Calculated properties

Mn2GeSe4 (P-42m) was studied in r2SCAN meta-GGA, where its net magnetization equals 0.00 μB per atom.

Within r2SCAN+rVV10, TiTa2C2 (R-3m) is found to have a net magnetization of 0.00 μB per atom.